DFT results

Compound  Space group  Case  Theory  Result
cubic Ca2Si  -  -  r2SCAN, harmonic  lowest zone-centre optical mode frequency calculated with r2SCAN (negative if imaginary) 194 cm^-1; largest vibrational wavenumber at the Brillouin-zone centre (r2SCAN, LO shift omitted) 227 cm^-1; r2SCAN minimum phonon frequency ω_min over cell-doubling modes (< 0 if imaginary) 79 cm^-1; frequency of the leading phonon instability in r²SCAN (negative, 0 if no mode is unstable) 0 cm^-1; maximum phonon frequency (r2SCAN) 292 cm^-1; mode-averaged phonon frequency ω_avg from the r2SCAN meta-GGA 176 cm^-1
tetragonal BiOI  -  -  r2SCAN+rVV10, harmonic  lowest zone-centre optical mode frequency calculated with r2SCAN (negative if imaginary) 46 cm^-1; largest vibrational wavenumber at the Brillouin-zone centre (r2SCAN, LO shift omitted) 448 cm^-1; r2SCAN minimum phonon frequency ω_min over cell-doubling modes (< 0 if imaginary) 15 cm^-1; frequency of the leading phonon instability in r²SCAN (negative, 0 if no mode is unstable) 0 cm^-1; maximum phonon frequency (r2SCAN) 497 cm^-1; mode-averaged phonon frequency ω_avg from the r2SCAN meta-GGA 174 cm^-1
Cs2AgYCl6  Fm-3m  -  r2SCAN+rVV10, harmonic  lowest zone-centre optical mode frequency calculated with r2SCAN (negative if imaginary) 21 cm^-1; largest vibrational wavenumber at the Brillouin-zone centre (r2SCAN, LO shift omitted) 305 cm^-1; r2SCAN minimum phonon frequency ω_min over cell-doubling modes (< 0 if imaginary) 26 cm^-1; frequency of the leading phonon instability in r²SCAN (negative, 0 if no mode is unstable) 0 cm^-1; maximum phonon frequency (r2SCAN) 319 cm^-1; mode-averaged phonon frequency ω_avg from the r2SCAN meta-GGA 115 cm^-1
ordered Cd0.5Zn0.5CO3  P-1  -  r2SCAN, harmonic  lowest zone-centre optical mode frequency calculated with r2SCAN (negative if imaginary) 85 cm^-1; largest vibrational wavenumber at the Brillouin-zone centre (r2SCAN, LO shift omitted) 1502 cm^-1; r2SCAN minimum phonon frequency ω_min over cell-doubling modes (< 0 if imaginary) 58 cm^-1; frequency of the leading phonon instability in r²SCAN (negative, 0 if no mode is unstable) 0 cm^-1; maximum phonon frequency (r2SCAN) 1565 cm^-1; mode-averaged phonon frequency ω_avg from the r2SCAN meta-GGA 544 cm^-1
Zr6RuBi2  P-62m  at: A  r2SCAN, harmonic  lowest zone-centre optical mode frequency calculated with r2SCAN (negative if imaginary) 77 cm^-1; largest vibrational wavenumber at the Brillouin-zone centre (r2SCAN, LO shift omitted) 214 cm^-1; r2SCAN minimum phonon frequency ω_min over cell-doubling modes (< 0 if imaginary) -23 cm^-1; frequency of the leading phonon instability in r²SCAN (negative, 0 if no mode is unstable) -23 cm^-1; maximum phonon frequency (r2SCAN) 217 cm^-1; lowest phonon at A (negative if imaginary) by r2SCAN -23 cm⁻¹
Cs2PdBr4  P4/mmm  -  r2SCAN+rVV10, harmonic  lowest zone-centre optical mode frequency calculated with r2SCAN (negative if imaginary) 55 cm^-1; largest vibrational wavenumber at the Brillouin-zone centre (r2SCAN, LO shift omitted) 242 cm^-1; r2SCAN minimum phonon frequency ω_min over cell-doubling modes (< 0 if imaginary) 9 cm^-1; frequency of the leading phonon instability in r²SCAN (negative, 0 if no mode is unstable) 0 cm^-1; maximum phonon frequency (r2SCAN) 247 cm^-1; mode-averaged phonon frequency ω_avg from the r2SCAN meta-GGA 96 cm^-1
K2Sn2O3  R32  element: K  r2SCAN, harmonic  lowest zone-centre optical mode frequency calculated with r2SCAN (negative if imaginary) 30 cm^-1; largest vibrational wavenumber at the Brillouin-zone centre (r2SCAN, LO shift omitted) 711 cm^-1; r2SCAN minimum phonon frequency ω_min over cell-doubling modes (< 0 if imaginary) 18 cm^-1; frequency of the leading phonon instability in r²SCAN (negative, 0 if no mode is unstable) 0 cm^-1; maximum phonon frequency (r2SCAN) 748 cm^-1; mode-averaged phonon frequency ω_avg from the r2SCAN meta-GGA 215 cm^-1
Fr2TeI4Br2  I4/mmm  -  r2SCAN+rVV10, harmonic  lowest zone-centre optical mode frequency calculated with r2SCAN (negative if imaginary) 13 cm^-1; largest vibrational wavenumber at the Brillouin-zone centre (r2SCAN, LO shift omitted) 180 cm^-1; r2SCAN minimum phonon frequency ω_min over cell-doubling modes (< 0 if imaginary) 18 cm^-1; frequency of the leading phonon instability in r²SCAN (negative, 0 if no mode is unstable) 0 cm^-1; maximum phonon frequency (r2SCAN) 204 cm^-1; mode-averaged phonon frequency ω_avg from the r2SCAN meta-GGA 70 cm^-1
SnCl2F2  I4/mmm  -  r2SCAN+rVV10, harmonic  lowest zone-centre optical mode frequency calculated with r2SCAN (negative if imaginary) 80 cm^-1; largest vibrational wavenumber at the Brillouin-zone centre (r2SCAN, LO shift omitted) 472 cm^-1; r2SCAN minimum phonon frequency ω_min over cell-doubling modes (< 0 if imaginary) -61 cm^-1; frequency of the leading phonon instability in r²SCAN (negative, 0 if no mode is unstable) -61 cm^-1; maximum phonon frequency (r2SCAN) 552 cm^-1
LiScSn2  P4/mmm  element: Sn  r2SCAN, harmonic  lowest zone-centre optical mode frequency calculated with r2SCAN (negative if imaginary) 90 cm^-1; largest vibrational wavenumber at the Brillouin-zone centre (r2SCAN, LO shift omitted) 293 cm^-1; r2SCAN minimum phonon frequency ω_min over cell-doubling modes (< 0 if imaginary) 46 cm^-1; frequency of the leading phonon instability in r²SCAN (negative, 0 if no mode is unstable) 0 cm^-1; maximum phonon frequency (r2SCAN) 306 cm^-1; mode-averaged phonon frequency ω_avg from the r2SCAN meta-GGA 158 cm^-1